Formula	Symmetry	Case	Method	Remark	Vacuum work function [eV]
MnCoGa(01$\bar{1}$2) slab	P$\bar{3}$m1	-	DFT (r2SCAN)	-	4.6
PrTiGe	P4/nmm	(001) surface	DFT (r2SCAN)	-	2.6
RhNi$_3$(0001) slab	P6$_3$/mmc	4.1 Å film	v2-sregTM	-	5.1
NbIr(1 0 1) slab	P4/mmm	9.1 Å film	hybrid DFT (HSE06)	doubtful: the cells may differ in a second way, such as a distortion that only some of them made, so their differences needn't come from the stated change	4.6
Rh6CuAl5	Cmmm	(110) surface	DFT (r2SCAN)	-	4.4
TiV$_2$Mo$_6$(10$\bar{1}$1) slab	P$\bar{3}$1m	-	DFT (r2SCAN)	-	4.2
Y12Ni6Pb	Im-3	(100) surface, ending in Ni over 4 Y and Y4Ni4Pb	DFT (r2SCAN)	-	3.3
HfIn$_2$(0 0 1) slab	I4$_1$/amd	20.1 Å film	r2SCAN+SOC	-	3.9
Sc$_2$CoAl$_4$Ge$_2$(1 0 0) slab	I4/mmm	8.0 Å film	DFT (LDA)	-	4.4
TaPt$_2$S$_2$Se$_4$	Cm	sheet, 1 layer	HSE06+D3(BJ)	doubtful	4.8
Zr2Co2Cu	P4/mbm	(100) surface, 13.2 Å film	r2SCAN+rVV10	-	3.6
SrLa$_2$BeN$_3$(1 1 0) slab	P4/mmm	-	DFT-PBEsol	-	1.9
LaAl12O19	P63mc	(0001) surface, ending in Al over 4 O, 3 Al and O	DFT (r2SCAN)	-	4.9
V$_{12}$O$_{29}$(1 0 0) slab	C2/m	outermost layer a half layer of O, subsurface O and O	DFT (r2SCAN)	-	7.4
SrCd2Ge2	I4/mmm	(100) surface, 4.5 Å film	HISS	-	3.3
InZr$_3$N$_2$(10$\bar{1}$0) slab	P6$_3$/mmc	-	DFT (r2SCAN)	-	3.4
Ba3Sc2HfO9	P-3m1	(10-10) surface, ending in half a plane of O over BaScO, 2 O and BaHfO	DFT (r2SCAN)	-	5.2
MoN$_9$(3 1 0) slab	I4/m	-	DFT (r2SCAN)	-	4.1
SrPd$_2$Ge$_2$(1 0 0) slab	I4/mmm	6.6 Å film	DFT (r2SCAN)	-	3.6
SrCr$_4$N$_4$(1 3 0) slab	I4/m	-	DFT (r2SCAN)	-	2.9
U$_3$Si$_2$C$_2$(0 0 1) slab	I4/mmm	outermost layer a half layer of U, subsurface Si, U and C	DFT (r2SCAN)	-	3.1
Co$_2$AlSi$_2$(0001) slab	P$\bar{3}$m1	outermost layer Si, subsurface Co	DFT (r2SCAN)	-	5.1
ZnTi$_3$N$_2$(10$\bar{1}$0) slab	P6$_3$/mmc	outermost layer 0.5 Zn (out of ZnTi), subsurface Ti (out of TiN), N (out of TiN), Zn$_{0.5}$Ti (out of ZnTi) and TiN	DFT (r2SCAN)	-	3.3
Co2Sn3Te3	R-3	(10-11) surface, ending in half a plane of Sn2Te2 over SnTe2	DFT (r2SCAN)	-	4.8